Formula  Symmetry  Functional  Result  experiment
La$_{2}$RuAu$_{3}$Al$_{4}$  No. 115  r2SCAN meta-GGA  E_above_hull 65 meV per atom; cohesion energy 4.64 eV atom⁻¹; density of states at the Fermi level 0.47 per eV per atom; Sommerfeld parameter γ from the bare DOS at E$_{F}$ 11.2 mJ/(mol K²); ρ 8.88 g/cc; ΔH$_{f}$ (incl. SOC) -0.792 eV atom⁻¹  -
CaTiPt$_{2}$  No. 123  r2SCAN meta-GGA  E_above_hull 30 meV per atom; cohesion energy 5.49 eV atom⁻¹; density of states at the Fermi level 0.66 per eV per atom; Sommerfeld parameter γ from the bare DOS at E$_{F}$ 6.28 mJ/(mol K²); ρ 10.78 g/cc; ΔH$_{f}$ (incl. SOC) -0.934 eV atom⁻¹  -
Ba3ZnIn  Cmcm  r2SCAN+rVV10  E_above_hull 37 meV per atom; cohesion energy 2.51 eV atom⁻¹; density of states at the Fermi level 0.62 per eV per atom; Sommerfeld parameter γ from the bare DOS at E$_{F}$ 7.30 mJ/(mol K²); ρ 4.78 g/cc  -
Sc$_{8}$Hf$_{2}$Zr  No. 12  r2SCAN meta-GGA  E_above_hull 88 meV per atom; cohesion energy 4.52 eV atom⁻¹; density of states at the Fermi level 1.13 per eV per atom; Sommerfeld parameter γ from the bare DOS at E$_{F}$ 29.4 mJ/(mol K²); ρ 5.05 g/cc; ΔH$_{f}$ (incl. SOC) 0.081 eV atom⁻¹  -
Y2Ag2GeSi  P-6m2  r2SCAN meta-GGA  E_above_hull 67 meV per atom; cohesion energy 4.37 eV atom⁻¹; density of states at the Fermi level 0.23 per eV per atom; Sommerfeld parameter γ from the bare DOS at E$_{F}$ 3.30 mJ/(mol K²); ρ 6.51 g/cc  -
Sr$_{2}$Pd$_{9}$Sn$_{4}$  No. 164  r2SCAN meta-GGA  E_above_hull 87 meV per atom; cohesion energy 4.14 eV atom⁻¹; density of states at the Fermi level 0.44 per eV per atom; Sommerfeld parameter γ from the bare DOS at E$_{F}$ 15.6 mJ/(mol K²); ρ 8.72 g/cc; ΔH$_{f}$ (incl. SOC) -0.565 eV atom⁻¹  -
Ba$_{12}$RhPd$_{5}$  No. 12  r2SCAN+rVV10  E_above_hull 6 meV per atom; cohesion energy 3.42 eV atom⁻¹; density of states at the Fermi level 0.34 per eV per atom; Sommerfeld parameter γ from the bare DOS at E$_{F}$ 14.2 mJ/(mol K²); ρ 4.75 g/cc  -
FeHf$_{5}$Te$_{3}$  No. 62  r2SCAN meta-GGA  E_above_hull 32 meV per atom; cohesion energy 5.40 eV atom⁻¹; density of states at the Fermi level 0.51 per eV per atom; Sommerfeld parameter γ from the bare DOS at E$_{F}$ 10.80 mJ/(mol K²); ρ 9.96 g/cc; ΔH$_{f}$ (incl. SOC) -0.591 eV atom⁻¹  -
Zr$_{3}$Co$_{4}$Ge$_{2}$Si$_{2}$  No. 71  r2SCAN meta-GGA  E_above_hull 0.0 meV per atom; cohesion energy 5.55 eV atom⁻¹; density of states at the Fermi level 0.41 per eV per atom; Sommerfeld parameter γ from the bare DOS at E$_{F}$ 10.7 mJ/(mol K²); ρ 7.39 g/cc  -
Ti$_{4}$CrTc$_{5}$  No. 123  r2SCAN meta-GGA  E_above_hull 52 meV per atom; cohesion energy 5.77 eV atom⁻¹; density of states at the Fermi level 0.76 per eV per atom; Sommerfeld parameter γ from the bare DOS at E$_{F}$ 17.9 mJ/(mol K²); ρ 8.46 g/cc  -
ordered Sr$_{0.5}$Ca$_{0.5}$PtGa$_{2}$  No. 38  r2SCAN meta-GGA  E_above_hull 29 meV per atom; cohesion energy 4.14 eV atom⁻¹; density of states at the Fermi level 0.40 per eV per atom; Sommerfeld parameter γ from the bare DOS at E$_{F}$ 3.76 mJ/(mol K²); ρ 8.06 g/cc; ΔH$_{f}$ (incl. SOC) -0.808 eV atom⁻¹  -
Ti$_{4}$Ni$_{15}$Ga  No. 123  r2SCAN meta-GGA  E_above_hull 2 meV per atom; cohesion energy 5.00 eV atom⁻¹; density of states at the Fermi level 0.27 per eV per atom; Sommerfeld parameter γ from the bare DOS at E$_{F}$ 12.6 mJ/(mol K²); ρ 8.38 g/cc  -
Bi$_{2}$Ge$_{3}$Te$_{6}$  No. 160  r2SCAN+rVV10  E_above_hull 58 meV per atom; cohesion energy 3.05 eV atom⁻¹; density of states at the Fermi level 0.10 per eV per atom; Sommerfeld parameter γ from the bare DOS at E$_{F}$ 2.4 mJ/(mol K²); ρ 6.93 g/cc; ΔH$_{f}$ (incl. SOC) -0.088 eV atom⁻¹  density 7.15 g/cm³ (directly measured density); Bi2Ge3Te6 (R-3m): formation enthalpy -234 kJ/mol, or -0.22 eV/atom
Ag$_{2}$Au$_{9}$Sb  No. 123  r2SCAN meta-GGA  E_above_hull 52 meV per atom; cohesion energy 3.25 eV atom⁻¹; density of states at the Fermi level 0.28 per eV per atom; Sommerfeld parameter γ from the bare DOS at E$_{F}$ 7.8 mJ/(mol K²); ρ 16.12 g/cc; ΔH$_{f}$ (incl. SOC) 0.012 eV atom⁻¹  -
NbFeGe  No. 38  r2SCAN meta-GGA  E_above_hull 19 meV per atom; cohesion energy 5.34 eV atom⁻¹; density of states at the Fermi level 0.52 per eV per atom; Sommerfeld parameter γ from the bare DOS at E$_{F}$ 3.66 mJ/(mol K²); ρ 8.36 g/cc  -
Y$_{3}$Co$_{2}$Si$_{3}$  No. 63  r2SCAN meta-GGA  E_above_hull 22 meV per atom; cohesion energy 5.21 eV atom⁻¹; density of states at the Fermi level 0.32 per eV per atom; Sommerfeld parameter γ from the bare DOS at E$_{F}$ 6.08 mJ/(mol K²); ρ 5.33 g/cc  -
PuPdPb  No. 194  r2SCAN meta-GGA  E_above_hull 3 meV per atom; cohesion energy 3.96 eV atom⁻¹; density of states at the Fermi level 0.64 per eV per atom; Sommerfeld parameter γ from the bare DOS at E$_{F}$ 4.56 mJ/(mol K²); ρ 13.72 g/cc; ΔH$_{f}$ (incl. SOC) -0.555 eV atom⁻¹  -
ordered Na$_{0.8}$Li$_{0.2}$Bi  No. 123  r2SCAN+rVV10  E_above_hull 3 meV per atom; cohesion energy 2.28 eV atom⁻¹; density of states at the Fermi level 0.32 per eV per atom; Sommerfeld parameter γ from the bare DOS at E$_{F}$ 1.52 mJ/(mol K²); ρ 7.07 g/cc; ΔH$_{f}$ (incl. SOC) -0.397 eV atom⁻¹  -
MgPd$_{4}$Ag$_{3}$  No. 139  r2SCAN meta-GGA  E_above_hull 19 meV per atom; cohesion energy 3.59 eV atom⁻¹; density of states at the Fermi level 0.33 per eV per atom; Sommerfeld parameter γ from the bare DOS at E$_{F}$ 6.16 mJ/(mol K²); ρ 10.1 g/cc  -
Cu$_{4}$As  No. 87  r2SCAN meta-GGA  E_above_hull 62 meV per atom; cohesion energy 3.63 eV atom⁻¹; density of states at the Fermi level 0.30 per eV per atom; Sommerfeld parameter γ from the bare DOS at E$_{F}$ 3.55 mJ/(mol K²); ρ 8.73 g/cc  -
Mn6FeCo5  Immm  r2SCAN meta-GGA  E_above_hull 132 meV per atom; cohesion energy 4.06 eV atom⁻¹; density of states at the Fermi level 0.56 per eV per atom; Sommerfeld parameter γ from the bare DOS at E$_{F}$ 15.8 mJ/(mol K²); ρ 7.94 g/cc  -
tetragonal ZnRh5Ti2B2  #127  r2SCAN meta-GGA  E_above_hull 11 meV per atom; cohesion energy 5.80 eV atom⁻¹; density of states at the Fermi level 0.24 per eV per atom; Sommerfeld parameter γ from the bare DOS at E$_{F}$ 5.6 mJ/(mol K²); ρ 9.28 g/cc  -
Mg$_{2}$Pd$_{2}$Si$_{3}$  No. 12  r2SCAN meta-GGA  E_above_hull 108 meV per atom; cohesion energy 4.04 eV atom⁻¹; density of states at the Fermi level 0.28 per eV per atom; Sommerfeld parameter γ from the bare DOS at E$_{F}$ 4.62 mJ/(mol K²); ρ 5.17 g/cc  -
Hf$_{6}$PdSn$_{2}$  No. 189  r2SCAN meta-GGA  E_above_hull 0.0 meV per atom; cohesion energy 5.85 eV atom⁻¹; density of states at the Fermi level 0.61 per eV per atom; Sommerfeld parameter γ from the bare DOS at E$_{F}$ 12.96 mJ/(mol K²); ρ 12.31 g/cc; ΔH$_{f}$ (incl. SOC) -0.432 eV atom⁻¹  -
SrPd$_{2}$Zn$_{5}$  No. 71  r2SCAN meta-GGA  E_above_hull 84 meV per atom; cohesion energy 2.55 eV atom⁻¹; density of states at the Fermi level 0.42 per eV per atom; Sommerfeld parameter γ from the bare DOS at E$_{F}$ 7.92 mJ/(mol K²); ρ 7.09 g/cc  -
La$_{3}$PtIn  No. 12  r2SCAN meta-GGA  E_above_hull 70 meV per atom; cohesion energy 4.73 eV atom⁻¹; density of states at the Fermi level 0.82 per eV per atom; Sommerfeld parameter γ from the bare DOS at E$_{F}$ 9.70 mJ/(mol K²); ρ 7.46 g/cc; ΔH$_{f}$ (incl. SOC) -0.747 eV atom⁻¹  -
Y2FeC2  C2/m  r2SCAN meta-GGA  E_above_hull 28 meV per atom; cohesion energy 5.97 eV atom⁻¹; density of states at the Fermi level 0.46 per eV per atom; Sommerfeld parameter γ from the bare DOS at E$_{F}$ 5.45 mJ/(mol K²); ρ 5.34 g/cc  -
La5Sn3N  C2/m  r2SCAN meta-GGA  E_above_hull 7 meV per atom; cohesion energy 4.86 eV atom⁻¹; density of states at the Fermi level 0.27 per eV per atom; Sommerfeld parameter γ from the bare DOS at E$_{F}$ 5.67 mJ/(mol K²); ρ 6.62 g/cc; ΔH$_{f}$ (incl. SOC) -1.065 eV atom⁻¹  -
IrZnIn$_{4}$  No. 140  r2SCAN meta-GGA  E_above_hull 19 meV per atom; cohesion energy 3.22 eV atom⁻¹; density of states at the Fermi level 0.40 per eV per atom; Sommerfeld parameter γ from the bare DOS at E$_{F}$ 5.70 mJ/(mol K²); ρ 9.54 g/cc; ΔH$_{f}$ (incl. SOC) -0.182 eV atom⁻¹  -
CdPtRh2O6  Cmmm  r2SCAN meta-GGA  E_above_hull 0.0 meV per atom; cohesion energy 4.43 eV atom⁻¹; density of states at the Fermi level 0.39 per eV per atom; Sommerfeld parameter γ from the bare DOS at E$_{F}$ 9.1 mJ/(mol K²); ρ 8.84 g/cc; ΔH$_{f}$ (incl. SOC) -0.968 eV atom⁻¹  -
Y$_{3}$Rh$_{2}$Ga$_{9}$  No. 71  r2SCAN meta-GGA  E_above_hull 28 meV per atom; cohesion energy 4.23 eV atom⁻¹; density of states at the Fermi level 0.31 per eV per atom; Sommerfeld parameter γ from the bare DOS at E$_{F}$ 10.4 mJ/(mol K²); ρ 7.41 g/cc  -
Ba2CoRhO6  I4/mmm  r2SCAN+U  E_above_hull 29 meV per atom; density of states at the Fermi level 0.27 per eV per atom; Sommerfeld parameter γ from the bare DOS at E$_{F}$ 6.3 mJ/(mol K²); ρ 6.89 g/cc  -